* SrCaZnAl intermetallic (#38): r2SCAN E_above_hull 57 meV per atom, cohesive energy (E_coh) 2.45 eV atom⁻¹, electronic DOS g(E_F) 0.57 per eV per atom, unrenormalised electronic heat capacity coefficient 5.40 mJ/(mol K²), ρ_calc 3.04 g/cc
* CaLu2Ru intermetallic (#123): PBEsol+DMFT electronic specific heat coefficient C_el/T 4.956 mJ/(mol K²)
* LaMgAg2Al intermetallic (#119): r2SCAN E_above_hull 77 meV per atom, cohesive energy (E_coh) 3.27 eV atom⁻¹, electronic DOS g(E_F) 0.83 per eV per atom, unrenormalised electronic heat capacity coefficient 9.80 mJ/(mol K²), ρ_calc 5.95 g/cc
* Ni5RhPt6 (Immm): r2SCAN E_above_hull 8 meV per atom, cohesive energy (E_coh) 5.34 eV atom⁻¹, electronic DOS g(E_F) 0.87 per eV per atom, unrenormalised electronic heat capacity coefficient 24.5 mJ/(mol K²), ρ_calc 16.19 g/cc, ΔH_f (incl. SOC) -0.104 eV atom⁻¹
* ScCoSi (Pnma), temperature: 300: self-consistent phonons (a learned potential corrected by r2SCAN, on DFT's structure as the potential relaxed it when warm) S_vib (300 K, SCPH, r2SCAN-corrected MLIP) 69.9 J/(mol K), minimum T with no imaginary phonon modes (SCPH + r²SCAN-corrected MLIP) 0.0 K, degree of anharmonicity σ at 300 K from SCPH with a machine-learned potential corrected to r2SCAN, neglecting zero-point vibrations 0.16
* Ti4CN2 (#139): PBEsol+DMFT electronic specific heat coefficient C_el/T 13.230 mJ/(mol K²)
* ordered W0.75Mo0.25 (#40): PBEsol+DMFT electronic specific heat coefficient C_el/T 0.816 mJ/(mol K²)
* TiPt4 intermetallic (#87): PBEsol+DMFT electronic specific heat coefficient C_el/T 14.800 mJ/(mol K²)
* ThNi5 intermetallic (#191): r2SCAN, quasi-harmonic to first order, at constant pressure, with the electrons' part, if any heat capacity at constant pressure at 300 K (r2SCAN) 145.8 J/(mol K)
* YAgAuAl intermetallic (#216): r2SCAN E_above_hull 107 meV per atom, cohesive energy (E_coh) 4.06 eV atom⁻¹, electronic DOS g(E_F) 0.34 per eV per atom, unrenormalised electronic heat capacity coefficient 3.20 mJ/(mol K²), ρ_calc 8.94 g/cc, ΔH_f (incl. SOC) -0.568 eV atom⁻¹
* δ′-niobium nitride (NbN), +1% biaxial strain in the (11-20) plane: PBEsol+DMFT electronic specific heat coefficient C_el/T 1.048 mJ/(mol K²); vs measured: unstrained NbN (phase not stated): Sommerfeld coefficient = 2.6 mJ/(mol K²) (low-temperature specific heat)
* HfRh2 intermetallic (#65): r2SCAN E_above_hull 6 meV per atom, cohesive energy (E_coh) 6.63 eV atom⁻¹, electronic DOS g(E_F) 0.58 per eV per atom, unrenormalised electronic heat capacity coefficient 4.08 mJ/(mol K²), ρ_calc 13.54 g/cc, ΔH_f (incl. SOC) -0.885 eV atom⁻¹
* RuB (ruthenium monoboride) (#194): PET-OMAD-S (machine-learned potential) lowest zone-center optical phonon frequency (negative if imaginary) 136.2 cm^-1, linear CTE α_avg (300 K) 5.105 10⁻⁶/K, basal-plane linear expansion coefficient α_⊥ at 300 K 2.428 10⁻⁶/K, c-axis coefficient of thermal expansion (CTE) at 300 K 10.46 10⁻⁶/K, average Grüneisen parameter at 300 K 1.413, isobaric heat capacity at 300 K 38.98 J/(mol K)
* MnPdAs (P-62m): r2SCAN phonon entropy at 50 K 21.3 J/(mol K), phonon entropy at 100 K 52.2 J/(mol K), phonon entropy at 200 K 96.3 J/(mol K), phonon entropy at 298 K 124.5 J/(mol K), phonon entropy at 600 K 175.8 J/(mol K), phonon entropy at 1000 K 213.9 J/(mol K)
* Pd3Al5 (Pmmm), on the lattice of Ag3Al5: PBEsol+DMFT electronic specific heat coefficient C_el/T 6.848 mJ/(mol K²)
* NiPd14Te (Amm2): r2SCAN E_above_hull 49 meV per atom, cohesive energy (E_coh) 4.05 eV atom⁻¹, electronic DOS g(E_F) 1.20 per eV per atom, unrenormalised electronic heat capacity coefficient 45.3 mJ/(mol K²), ρ_calc 11.51 g/cc, ΔH_f (incl. SOC) -0.032 eV atom⁻¹
* Pd5Cu4Ag intermetallic (#123): r2SCAN E_above_hull 7 meV per atom, cohesive energy (E_coh) 4.00 eV atom⁻¹, electronic DOS g(E_F) 0.54 per eV per atom, unrenormalised electronic heat capacity coefficient 12.7 mJ/(mol K²), ρ_calc 10.75 g/cc
* tialite (aluminum titanate) (Al2TiO5): r2SCAN, quasi-harmonic to first order, at constant pressure, with the electrons' part, if any heat capacity at constant pressure at 300 K (r2SCAN) 136.8 J/(mol K); vs measured: heat capacity = 136.4 J/(mol K) (298 K)
* Y6MgAl3 intermetallic (#11): r2SCAN E_above_hull 61 meV per atom, cohesive energy (E_coh) 3.99 eV atom⁻¹, electronic DOS g(E_F) 0.80 per eV per atom, unrenormalised electronic heat capacity coefficient 18.8 mJ/(mol K²), ρ_calc 4.07 g/cc
* V3Au intermetallic (#65): r2SCAN E_above_hull 108 meV per atom, cohesive energy (E_coh) 4.37 eV atom⁻¹, electronic DOS g(E_F) 0.67 per eV per atom, unrenormalised electronic heat capacity coefficient 6.32 mJ/(mol K²), ρ_calc 9.96 g/cc, ΔH_f (incl. SOC) -0.032 eV atom⁻¹
* WFe2Pt3 intermetallic (#123): r2SCAN E_above_hull 17 meV per atom, cohesive energy (E_coh) 6.02 eV atom⁻¹, electronic DOS g(E_F) 0.47 per eV per atom, unrenormalised electronic heat capacity coefficient 6.60 mJ/(mol K²), ρ_calc 16.98 g/cc, ΔH_f (incl. SOC) -0.282 eV atom⁻¹
* nickel copper silver nitride (Ni2CuAgN) (#123): r2SCAN E_above_hull 43 meV per atom, cohesive energy (E_coh) 4.14 eV atom⁻¹, electronic DOS g(E_F) 0.48 per eV per atom, unrenormalised electronic heat capacity coefficient 5.60 mJ/(mol K²), ρ_calc 9.02 g/cc
* ZrTiFe2H2 (C2/m): PBEsol+DMFT electronic specific heat coefficient C_el/T 13.170 mJ/(mol K²)
* Ba2Zr6O13 (C2/m): r2SCAN E_above_hull 128 meV per atom, cohesive energy (E_coh) 7.04 eV atom⁻¹, electronic DOS g(E_F) 0.08 per eV per atom, unrenormalised electronic heat capacity coefficient 3.8 mJ/(mol K²), ρ_calc 5.34 g/cc